Computed values

| Formula | Symmetry | System | Method | Remark | Result |
|---|---|---|---|---|---|
| GaAs₁₋ₓSbₓ (x = 0.5)/AlAs₁₋ₓSbₓ (x = 0.5), strained to GaAs₀.₅Sb₀.₅ (001) | - | - | HSE06 + spin-orbit coupling | - | CBM of AlAs₀.₅Sb₀.₅ relative to GaAs₀.₅Sb₀.₅ 0.372 eV; VBM of GaAs₀.₅Sb₀.₅ relative to AlAs₀.₅Sb₀.₅ 0.441 eV; calculated band gap Eg of GaAs₀.₅Sb₀.₅ 0.754 eV; calculated band gap Eg of AlAs₀.₅Sb₀.₅ 1.57 eV |
| SrCu₆Ga₄ | P6̄m2 | - | r²SCAN | - | unscreened Drude plasma energy 5.69 eV; smallest eigenvalue of the unscreened plasma frequency tensor 5.06 eV; lowest volume plasmon energy Ep 13.61 eV; LSPR quality factor −ε′/ε″ (λ = 633 nm) 1.1; solar absorptance of an opaque sample 26 %; luminous transmittance of a 10 nm thick film 33 % |
| Sr₃CaPtO₆ | R3̄c | - | r²SCAN | - | Sr phonon band center 144 1/cm; Ca phonon band center 263 1/cm; Pt phonon band center 193 1/cm; O phonon band center 392 1/cm |
| Rb₃Bi₂Br₉ | P2₁/c | - | r2SCAN+rVV10 | - | energy separation ΔE to the next valence band 0.00 eV |
| CuB₂C₈N₈ | C2/m | - | r2SCAN+rVV10 | - | mean Bader effective charge QB of Cu 1.35 e; mean Bader effective charge QB of B 2.14 e; mean Bader effective charge QB of C 0.61 e; mean Bader effective charge QB of N -1.32 e |
| Sn₃S | Pmm2 | biaxial ε∥ = +1%, (001) plane | vdW-DF-cx | doubtful: the k-mesh, or the interpolation on it, may be too coarse | D(E) averaged from about 0.2 eV below to about 0.2 eV above EF 0.412 states/eV per atom; average Fermi velocity 7.292 10⁵ m/s |
| Zr₃RhPd₂Al₃ | P6̄2m | - | r²SCAN | - | hyperbolic spectral bandwidth Δ(ħω) 0.00 eV; interband ε2 averaged over 800–2500 nm 31 |
| InGeS₃ | P3̄1m | P dopant on a S site | r2SCAN+rVV10 with HSE06 band edges | - | N_unpaired (q = +1) 0.00; N_unpaired (q = 0) 1; N_unpaired (q = -1) 0.00 |